## Sc5Pt6Al (Immm)
DFT (r2SCAN) results
volume-normalised absorption cross-section of a small spherical particle in water over 400–700 nm: 32 μm²/μm³
volume-normalised absorption cross-section of a small spherical particle in water over 700–1350 nm: 4.0 μm²/μm³